Computed values

At the r2SCAN meta-GGA level, Ir6MoTa (P4/mmm, #123) shows an interband ε2 (3 eV) of 31 and an interband ε2 (5 eV) of 13.
At the r2SCAN meta-GGA level, AgSb2As (P4mm) shows an interband ε2 (3 eV) of 11 and an interband ε2 (5 eV) of 3.6.